Calculated properties

Task: estimate the Boltzmann equation in PET-MAD, on a structure that the potential relaxed and DFT didn't result for Sn5Ba3KSbO16 (P21/m) (temperature: 300).
Answer: orientationally averaged κph at room temperature from the BTE with MLIP force constants 3.56 W/(m K), isotropic average of κl at room temperature in the absence of isotopic disorder (MLFF-based Boltzmann transport calculation) 3.60 W/(m K), average fractional linewidth Γ/ω at room temperature from the phonon BTE with an ML potential 1.91 %, fractional four-phonon scattering rate Γ4/Γ_tot of heat-carrying phonons at room temperature from the Boltzmann transport equation (BTE) using an ML interatomic potential 4.0 % and mean free path above which phonons carry half of the heat at room temperature (Boltzmann transport, machine-learned potential) 36.0 nm

Task: estimate the Boltzmann equation in PET-MAD, on a structure that the potential relaxed and DFT didn't result for YCa2NaO4 (I-4m2) (temperature: 300).
Answer: orientationally averaged κph at room temperature from the BTE with MLIP force constants 9.83 W/(m K), highest principal lattice thermal conductivity at room temperature from the Peierls–Boltzmann equation with a machine-learned force field 10.53 W/(m K), phonon thermal conductivity κph in the direction where it is lowest, from the Boltzmann equation with an ML potential at room temperature 8.43 W/(m K), MLIP-based Boltzmann-transport lattice thermal conductivity anisotropy (highest/lowest direction) at room temperature 1.25, isotropic average of κl at room temperature in the absence of isotopic disorder (MLFF-based Boltzmann transport calculation) 9.86 W/(m K) and average fractional linewidth Γ/ω at room temperature from the phonon BTE with an ML potential 2.25 %

Q: What does Boltzmann equation in PET-MAD, on a structure that the potential relaxed and DFT didn't give for SnCdAg2Te4 (I-4) (temperature: 300)?
A: The orientationally averaged κph at room temperature from the BTE with MLIP force constants is 1.20 W/(m K), the highest principal lattice thermal conductivity at room temperature from the Peierls–Boltzmann equation with a machine-learned force field is 1.21 W/(m K), the phonon thermal conductivity κph in the direction where it is lowest, from the Boltzmann equation with an ML potential at room temperature is 1.20 W/(m K), the MLIP-based Boltzmann-transport lattice thermal conductivity anisotropy (highest/lowest direction) at room temperature is 1.01, the isotropic average of κl at room temperature in the absence of isotopic disorder (MLFF-based Boltzmann transport calculation) is 1.20 W/(m K) and the average fractional linewidth Γ/ω at room temperature from the phonon BTE with an ML potential is 5.80 %.

Task: estimate the Boltzmann equation in PET-OMat, on a structure that the potential relaxed and DFT didn't result for Pr2GeO5 (P21/c) (temperature: 300).
Answer: orientationally averaged κph at room temperature from the BTE with MLIP force constants 1.50 W/(m K), highest principal lattice thermal conductivity at room temperature from the Peierls–Boltzmann equation with a machine-learned force field 1.65 W/(m K), phonon thermal conductivity κph in the direction where it is lowest, from the Boltzmann equation with an ML potential at room temperature 1.21 W/(m K), MLIP-based Boltzmann-transport lattice thermal conductivity anisotropy (highest/lowest direction) at room temperature 1.36, isotropic average of κl at room temperature in the absence of isotopic disorder (MLFF-based Boltzmann transport calculation) 1.50 W/(m K) and average fractional linewidth Γ/ω at room temperature from the phonon BTE with an ML potential 3.47 %

Task: estimate the Boltzmann equation in PET-MAD, on a structure that the potential relaxed and DFT didn't result for RbSr2I5 (Cmcm) (temperature: 300).
Answer: orientationally averaged κph at room temperature from the BTE with MLIP force constants 0.44 W/(m K), highest principal lattice thermal conductivity at room temperature from the Peierls–Boltzmann equation with a machine-learned force field 0.74 W/(m K), phonon thermal conductivity κph in the direction where it is lowest, from the Boltzmann equation with an ML potential at room temperature 0.21 W/(m K), MLIP-based Boltzmann-transport lattice thermal conductivity anisotropy (highest/lowest direction) at room temperature 3.53, isotropic average of κl at room temperature in the absence of isotopic disorder (MLFF-based Boltzmann transport calculation) 0.44 W/(m K) and average fractional linewidth Γ/ω at room temperature from the phonon BTE with an ML potential 4.19 %

Q: What does Boltzmann equation in PET-MAD, on a structure that the potential relaxed and DFT didn't give for YLiCl4 (I41/a) (temperature: 300)?
A: The orientationally averaged κph at room temperature from the BTE with MLIP force constants is 1.46 W/(m K), the highest principal lattice thermal conductivity at room temperature from the Peierls–Boltzmann equation with a machine-learned force field is 1.46 W/(m K), the phonon thermal conductivity κph in the direction where it is lowest, from the Boltzmann equation with an ML potential at room temperature is 1.45 W/(m K), the MLIP-based Boltzmann-transport lattice thermal conductivity anisotropy (highest/lowest direction) at room temperature is 1.01, the isotropic average of κl at room temperature in the absence of isotopic disorder (MLFF-based Boltzmann transport calculation) is 1.47 W/(m K) and the average fractional linewidth Γ/ω at room temperature from the phonon BTE with an ML potential is 5.00 %.

Task: estimate the Boltzmann equation in PET-OMat, on a structure that the potential relaxed and DFT didn't result for EuY2O4 (Pnma) (temperature: 300, grain: 20).
Answer: orientationally averaged κph at room temperature from the BTE with MLIP force constants 2.93 W/(m K), highest principal lattice thermal conductivity at room temperature from the Peierls–Boltzmann equation with a machine-learned force field 5.06 W/(m K), phonon thermal conductivity κph in the direction where it is lowest, from the Boltzmann equation with an ML potential at room temperature 1.79 W/(m K), MLIP-based Boltzmann-transport lattice thermal conductivity anisotropy (highest/lowest direction) at room temperature 2.83, isotropic average of κl at room temperature in the absence of isotopic disorder (MLFF-based Boltzmann transport calculation) 2.93 W/(m K) and average fractional linewidth Γ/ω at room temperature from the phonon BTE with an ML potential 2.99 %

Q: What does Boltzmann equation in PET-MAD, on a structure that the potential relaxed and DFT didn't give for SrPo (Fm-3m) (temperature: 300)?
A: The orientationally averaged κph at room temperature from the BTE with MLIP force constants is 6.02 W/(m K), the highest principal lattice thermal conductivity at room temperature from the Peierls–Boltzmann equation with a machine-learned force field is 6.02 W/(m K), the phonon thermal conductivity κph in the direction where it is lowest, from the Boltzmann equation with an ML potential at room temperature is 6.02 W/(m K), the MLIP-based Boltzmann-transport lattice thermal conductivity anisotropy (highest/lowest direction) at room temperature is 1.00, the isotropic average of κl at room temperature in the absence of isotopic disorder (MLFF-based Boltzmann transport calculation) is 6.02 W/(m K) and the average fractional linewidth Γ/ω at room temperature from the phonon BTE with an ML potential is 1.60 %.